Calculated properties

Rh₃Co (Pm3̄m, cubic)
functional: HISS
total magnetization per formula unit: 6.15 Bohr magnetons

MnAuGa (Immm)
functional: r2SCAN
total magnetization per formula unit: 0.00 Bohr magnetons

Fe₂Rh₃Ge₃ (Pbam, orthorhombic)
functional: PBE
total magnetization per formula unit: 0.00 Bohr magnetons

OsSeS (Pca2₁, orthorhombic)
functional: HSEsol
total magnetization per formula unit: 0.00 Bohr magnetons

UNi₈ (I4/mmm, tetragonal)
functional: r2SCAN
total magnetization per formula unit: 0.00 Bohr magnetons

Ba₄Pd₄P₃ (R3, rhombohedral)
functional: r2SCAN
total magnetization per formula unit: 0.00 Bohr magnetons

Ba₃SiO₅ (I4/mcm, tetragonal)
functional: r2SCAN
total magnetization per formula unit: 0.00 Bohr magnetons

CsGdS₂ (R3̄m, rhombohedral)
functional: PBEsol+U
remark: other calculations of this phase find no net moment
total magnetization per formula unit: 7.0 Bohr magnetons

Ca₂CuWO₆ (P1̄, triclinic)
functional: r2SCANh
total magnetization per formula unit: 0.00 Bohr magnetons

Zn₄Te₃S (R3m, rhombohedral)
functional: r2SCAN
total magnetization per formula unit: 0.00 Bohr magnetons

CeNi₁₂B₆ (Cmc2₁, orthorhombic)
functional: r2SCAN
total magnetization per formula unit: 0.00 Bohr magnetons

Sr₄Sb₂Se (Pbam, orthorhombic)
functional: r2SCAN+rVV10
total magnetization per formula unit: 0.00 Bohr magnetons

AgCoP₂Se₆ (P3̄1c, trigonal)
functional: r2SCAN+rVV10
total magnetization per formula unit: 0.00 Bohr magnetons

NaFeF₆ (P4₂nm, tetragonal)
functional: r2SCAN+U
remark: the magnetic order is undecided
total magnetization per formula unit: 3.00 Bohr magnetons

SrCoO₂ (Cmcm, orthorhombic)
functional: r2SCAN
total magnetization per formula unit: 0.00 Bohr magnetons

Cs₇Sn₄I₃ (P4̄3m, cubic)
functional: r2SCAN+rVV10
total magnetization per formula unit: 0.00 Bohr magnetons

In₅Bi₃ (I4/mcm, tetragonal)
functional: PBEsol
total magnetization per formula unit: 0.00 Bohr magnetons

Ba₃Rh₂Au₂ (C2/m, monoclinic)
functional: r2SCAN
total magnetization per formula unit: 0.00 Bohr magnetons

NiCrO₄ (Cmcm, orthorhombic)
functional: PBE
total magnetization per formula unit: 0.00 Bohr magnetons

BaAuTl₂Bi (I4mm, tetragonal)
functional: r2SCAN
total magnetization per formula unit: 0.00 Bohr magnetons

WCd₇Zn₈Sn₁₆Sb₃₂ (P4̄, tetragonal)
functional: r2SCAN+rVV10
total magnetization per formula unit: 0.00 Bohr magnetons

calcite-type FeBO₃
functional: LDA
remark: not the ground state
total magnetization per formula unit: 4.89 Bohr magnetons

CrPtPdCu (F222, orthorhombic)
functional: HSE06
remark: another spin order may be lower
total magnetization per formula unit: 3.34 Bohr magnetons

Ba₅PtTi₂₄O₅₄ (Pmm2, orthorhombic)
functional: r2SCAN
total magnetization per formula unit: 0.00 Bohr magnetons